First-principles data

Within r2SCANh, Sn16ZnMg15O48 (space group R3, rhombohedral) is found to have a net moment per formula unit of 0.00 μB.
Within DFT (r2SCAN), Ni7GdO12 (space group Im-3, cubic) (remark: the magnetic order is undecided) is found to have a net moment per formula unit of 0.00 μB.
Within DFT (r2SCAN), Sc2TiNbAg4 (space group Pmm2) (remark: another spin order may be lower) is found to have a net moment per formula unit of 1.64 μB.
Within PBE+D3(BJ), Pt3VSe8 (space group P2/m, monoclinic) (remark: another spin order may be lower) is found to have a net moment per formula unit of 1.51 μB.
Within r2SCAN+U+rVV10, PdMn2O6 (space group P-31m, trigonal) is found to have a net moment per formula unit of 0.00 μB.
Within DFT-PBE, Fe4Zr3Si4 (space group Immm, orthorhombic) is found to have a net moment per formula unit of 0.00 μB.
Within DFT (r2SCAN), Ni4Si (space group I4/m) (remark: the magnetic order is undecided) is found to have a net moment per formula unit of 0.00 μB.
Within DFT-PBE, RuReCsP2 (space group I-4m2, tetragonal) is found to have a net moment per formula unit of 0.00 μB.
Within DFT (r2SCAN), Li2PtGe (space group F-43m) is found to have a net moment per formula unit of 0.00 μB.
AuBeRbS2 (space group Cccm, orthorhombic) was studied in HSEsol, where its net moment per formula unit equals 0.00 μB.
Within DFT (r2SCAN), Co8NiPd (space group P4/m) is found to have a net moment per formula unit of 16.56 μB.
Within DFT (r2SCAN), Mo2YSiC (space group Cmcm, orthorhombic) is found to have a net moment per formula unit of 0.00 μB.
Eu2FeH6 (space group Fm-3m) was studied in DFT (r2SCAN), where its net moment per formula unit equals 14.00 μB.
Within B3LYP, delafossite copper(I) chromite (remark: in its own antiferromagnetic order) is found to have a net moment per formula unit of 0.00 μB.
Within hybrid DFT (HSE06), Sr2OTe (space group P4/nmm, tetragonal) is found to have a net moment per formula unit of 0.00 μB.
Within DFT-PBEsol, Cu3NiY2 (space group P2_1/m, monoclinic) is found to have a net moment per formula unit of 0.00 μB.
Within DFT-PBE, AlCsS2 (space group I-42d, tetragonal) is found to have a net moment per formula unit of 0.00 μB.
Within r2SCAN+rVV10, BeThLaSi3 (space group Fmmm, orthorhombic) is found to have a net moment per formula unit of 0.00 μB.
Co2NbGe (space group Fm-3m, cubic) was studied in DFT-PBEsol, where its net moment per formula unit equals 1.61 μB.
Within DFT-PBEsol, NiCo2Fe (space group P4/mmm, tetragonal) is found to have a net moment per formula unit of 6.41 μB.
LiSbB2O6 (space group R-3c, rhombohedral) was studied in DFT (r2SCAN), where its net moment per formula unit equals 0.00 μB.
Within r2SCAN+rVV10, WY6O12 (space group R-3, rhombohedral) is found to have a net moment per formula unit of 0.00 μB.
Within DFT (r2SCAN), V3CaO8 (space group P2_1/m, monoclinic) is found to have a net moment per formula unit of 1.00 μB.
MgLi2O2 (space group P-3m1, trigonal) was studied in DFT (r2SCAN), where its net moment per formula unit equals 0.00 μB.
Within DFT (r2SCAN), LaRe2B2 (space group Fddd) is found to have a net moment per formula unit of 0.00 μB.
Within rev-vdW-DF2, Ag3Ni2 (space group I4/mmm, tetragonal) (remark: another spin order may be lower) is found to have a net moment per formula unit of 0.89 μB.
Within SOGGA, Mn3NaO6 (space group C2/m, monoclinic) is found to have a net moment per formula unit of 8.0 μB.
CrAlAg2O4 (space group P-3m1, trigonal) was studied in r2SCAN+U, where its net moment per formula unit equals 0.00 μB.
palladium diantimonide (PdSb2) (space group Fm-3m, cubic) was studied in DFT-PBEsol, where its net moment per formula unit equals 0.00 μB.
FeVSb (space group F-43m, cubic) was studied in DFT (r2SCAN), where its net moment per formula unit equals 0.00 μB.
Within r2SCAN+rVV10, LaRa2I4Br3 (space group P2_1, monoclinic) is found to have a net moment per formula unit of 0.00 μB.
Mn2LiRbI8 (space group P-3, trigonal) was studied in r2SCAN+U+rVV10, where its net moment per formula unit equals 8.00 μB.